First-principles data

r2SCAN meta-GGA run on tetragonal BaCo2Ge2 (I4/mmm), neutral vacancy on the Ba sublattice (VBa), Ba-rich finished: E_f (unrelaxed) = 3.74 eV, change in net magnetisation = 0.0 Bohr magnetons
r2SCAN meta-GGA run on ilmenite-type ZnSnO3 (R-3), +1% uniaxial strain along [0001] finished: m_h* (harmonic average over directions) = 2.541 m_e, elastic strain energy = 0.576 meV/atom, axial stress under uniaxial loading (tensile positive) = 1.770 GPa
HSE06 hybrid DFT run on tetragonal LuAg4 (I4/m) finished: C33 = 101.1 GPa, C44 = 54.19 GPa, Hill-averaged Poisson ratio = 0.335, polycrystalline longitudinal sound velocity = 3.478 km s⁻¹, v_t (polycrystal) = 1.732 km s⁻¹, Debye temperature derived from elastic moduli = 216.3 K
HSE06 hybrid DFT run on tetragonal Cu2BeSiS4 (I-42m), substitutional P impurity at the Si site (PSi) finished: charge-state transition level (+1/0) referenced to the VBM = 1.23 eV, charge-state transition level (+1/0) under the CBM = 1.48 eV, charge-state transition level (0/-1) referenced to the VBM = 1.34 eV, charge-state transition level (0/-1) under the CBM = 1.37 eV, charge-state transition level (-1/-2) referenced to the VBM = 2.61 eV, charge-state transition level (-1/-2) under the CBM = 0.10 eV
r2SCAN+rVV10 run on KTlSiSeS2 (C2/m) finished: m_e* along b = 0.73 m_e, m_e* (15° from [001]) = 0.94 m_e, m_n* at 15° to the bc-plane normal = 3.4 m_e
r2SCAN meta-GGA run on orthorhombic TiIrGe (Pnma) finished: average interband ε₂ between 800 and 2500 nm = 25
HSE06 hybrid DFT run on monoclinic Pb7Sn3 (C2/m), +1% biaxial strain in the (001) plane finished: mean atomic volume = 30.2 A^3/atom
PBEsol+DMFT run on tetragonal Ba2VO4 (I4/mmm) finished: largest long-lived d-shell local moment in the paramagnetic state = 0.965 Bohr magnetons, instantaneous d-shell moment (maximum over sites) = 1.558 Bohr magnetons
r2SCAN meta-GGA run on rhombohedral MgSc2HfO6 (R3) finished: ordinary index of refraction n_o (E ⊥ c) = 2.037, refractive index for light polarized along the c axis = 1.974
r2SCAN meta-GGA run on orthorhombic caesium hypophosphite (Pnma) finished: average electron effective mass = 1.40 m_e
r2SCAN meta-GGA run on Ruddlesden–Popper SRO327 (Ccce), at 300 K finished: κ_lat = 1.5 W/(m·K), lattice contribution to thermal conductivity in the isotopically pure limit = 1.5 W/(m·K), lattice thermal conductivity including grain-boundary scattering (100 nm grains) = 1.4 W/(m·K), lattice contribution to the thermal diffusivity = 0.56 mm²/s, volumetric heat capacity at constant volume = 2.62 MJ/(m³ K), specific-heat-weighted anharmonic phonon linewidth in percent of frequency = 5.4
r2SCAN+D3(BJ) run on hexagonal molybdenum(IV) selenide (P-6m2), at 1 GPa finished: calculated minimum direct band gap = 1.536 eV; vs lab value: MoSe2 (P63/mmc) at ambient pressure: smallest direct gap = 1.57 eV (300 K, A exciton transition energy, exciton binding not added)
r2SCAN meta-GGA run on tetragonal MoPd7 (I4/mmm) (remark: the magnetic order is undecided) finished: net magnetization = 0.00 μB per atom
DD-RSH-CAM run on WZ indium monoarsenide, substitutional O impurity at the As site (OAs) finished: charge-state transition level (+1/0) referenced to the VBM = 0.56 eV, charge-state transition level (+1/0) under the CBM = 0.00 eV
r2SCAN with spin–orbit coupling run on triclinic TiSn4O10 (P-1), p-type carriers finished: maximum PF/τ at room temperature = 4.2 ×10¹⁰ W/(m K² s), maximum PF/τ at 600 K = 11 ×10¹⁰ W/(m K² s), maximum PF/τ at 900 K = 16 ×10¹⁰ W/(m K² s)
r2SCAN+rVV10 run on monoclinic Sn3Te3Se (P21/m) (remark: metallic, and in good metals electrons carry most of the heat) finished: bulk-to-shear modulus ratio = 2.06, longitudinal elastic wave velocity (v_l) = 3.18 km s⁻¹, transverse sound velocity = 1.73 km s⁻¹, Debye velocity = 1.93 km s⁻¹, θ_D = 183 K, minimum lattice thermal conductivity = 0.37 W/(m·K)